{"formula": "LiZr2(AsO4)3", "sg": "R-3c", "xc": "r2SCAN", "2p-projected electron count per O site in the occupied bands": 5.0, "mean energy of the filled oxygen 2p states measured from the valence band edge [eV]": -2.19}
{"formula": "Pt2InBi2", "sg": "P21/m", "xc": "r2SCAN", "6s-projected electron count per Bi site in the occupied bands": 1.8, "occupied Bi 6s band center relative to the Fermi level [eV]": -10.98, "6p-projected electron count per Bi site in the occupied bands": 3.1, "occupied Bi 6p band center relative to the Fermi level [eV]": -3.06}
{"formula": "C18H4CuF10N2O4", "sg": "P-1", "xc": "r²SCAN+rVV10", "3d-projected electron count per Cu site in the occupied bands": 9.3, "mean energy of the filled copper 3d states measured from the valence band edge [eV]": -2.06, "2p-projected electron count per C site in the occupied bands": 2.3, "mean energy of the filled carbon 2p states measured from the valence band edge [eV]": -5.91, "2p-projected electron count per O site in the occupied bands": 4.7, "mean energy of the filled oxygen 2p states measured from the valence band edge [eV]": -3.55}
{"formula": "Y2Rh2ZnAl", "sg": "Ibam", "xc": "r2SCAN", "4d-projected electron count per Y site in the occupied bands": 2.0, "occupied Y 4d band center relative to the Fermi level [eV]": -2.16, "4d-projected electron count per Rh site in the occupied bands": 8.6, "occupied Rh 4d band center relative to the Fermi level [eV]": -2.59, "3d-projected electron count per Zn site in the occupied bands": 9.9, "occupied Zn 3d band center relative to the Fermi level [eV]": -7.38}
{"formula": "Sc2In3", "sg": "Fdd2", "xc": "r2SCAN", "3d-projected electron count per Sc site in the occupied bands": 1.8, "occupied Sc 3d band center relative to the Fermi level [eV]": -1.39, "5s-projected electron count per In site in the occupied bands": 1.2, "occupied In 5s band center relative to the Fermi level [eV]": -5.64, "5p-projected electron count per In site in the occupied bands": 2.3, "occupied In 5p band center relative to the Fermi level [eV]": -2.84}
{"formula": "CsRbBr2", "sg": "P4/mmm", "xc": "r²SCAN+rVV10", "5p-projected electron count per Cs site in the occupied bands": 6.0, "mean energy of the filled cesium 5p states measured from the valence band edge [eV]": -6.10, "4p-projected electron count per Rb site in the occupied bands": 6.0, "mean energy of the filled rubidium 4p states measured from the valence band edge [eV]": -9.01, "4p-projected electron count per Br site in the occupied bands": 5.8, "mean energy of the filled bromine 4p states measured from the valence band edge [eV]": -0.37}
{"formula": "Zn6Ga8Al", "sg": "P-31m", "xc": "r2SCAN", "3p-projected electron count per Al site in the occupied bands": 2.5, "occupied Al 3p band center relative to the Fermi level [eV]": -3.78}
{"formula": "AgCuVO4", "sg": "I-4", "xc": "r²SCAN+U", "4d-projected electron count per Ag site in the occupied bands": 9.8, "mean energy of the filled silver 4d states measured from the valence band edge [eV]": -1.96, "3d-projected electron count per Cu site in the occupied bands": 9.2, "mean energy of the filled copper 3d states measured from the valence band edge [eV]": -4.07, "3d-projected electron count per V site in the occupied bands": 3.0, "mean energy of the filled vanadium 3d states measured from the valence band edge [eV]": -4.11}